[r2SCAN+rVV10] tetragonal Al2MgSe4 (P-42m): elastic constant C11 = 68.0 GPa, elastic constant C12 = 49.3 GPa, elastic constant C13 = 30.6 GPa, elastic constant C33 = 60.1 GPa, elastic constant C44 = 26.1 GPa, elastic constant C66 = 45.1 GPa
[r2SCAN+U] BaNi2(PO4)2 (R-3): elastic constant C11 = 216 GPa, elastic constant C12 = 76.4 GPa, elastic constant C13 = 45.4 GPa, elastic constant C33 = 79.0 GPa, elastic constant C44 = 49.8 GPa, elastic constant C14 = -7.5 GPa
[r2SCAN+rVV10] triclinic C4H4CuIN2S (P-1): elastic constant C45 = -4.6 GPa, elastic constant C46 = 0.3 GPa, elastic constant C56 = -1.1 GPa
[DFT-r2SCAN] monoclinic Rh2Y3Si4 (C2/m): elastic constant C11 = 166 GPa, elastic constant C12 = 92.4 GPa, elastic constant C13 = 62.3 GPa, elastic constant C22 = 212 GPa, elastic constant C23 = 62.4 GPa, elastic constant C33 = 239 GPa
[DFT-r2SCAN] orthorhombic GaBaF5 (P2_12_12_1): elastic constant C44 = 24.7 GPa, elastic constant C55 = 24.5 GPa, elastic constant C66 = 40.3 GPa
[r2SCAN+U] Bi2FeSnO6 (P21/c): elastic constant C11 = 216 GPa, elastic constant C12 = 95.8 GPa, elastic constant C13 = 112 GPa, elastic constant C22 = 212 GPa, elastic constant C23 = 129 GPa, elastic constant C33 = 238 GPa
[r2SCAN+rVV10] monoclinic PtLa4Te2Se (P2/m): elastic constant C11 = 94.8 GPa, elastic constant C12 = 39.8 GPa, elastic constant C13 = 44.5 GPa, elastic constant C22 = 106 GPa, elastic constant C23 = 51.2 GPa, elastic constant C33 = 91.0 GPa
[DFT-r2SCAN] monoclinic Zr2Y2N3 (C2/m): elastic constant C11 = 273 GPa, elastic constant C12 = 80.8 GPa, elastic constant C13 = 104 GPa, elastic constant C22 = 304 GPa, elastic constant C23 = 82.3 GPa, elastic constant C33 = 336 GPa